compound; space group; system; theory; E_g (G0W0/HSE06) [eV]; spin-conserving E_g^dir (G0W0/HSE06) [eV]; spin splitting of the conduction band edge (HSE06+G0W0) [eV]; valence band edge spin splitting (HSE06+G0W0) [eV]
HgNi3O4; P-3m1, trigonal; start: HSE06; G0W0 from HSE06; 1.84; 2.12; 0.00; 0.00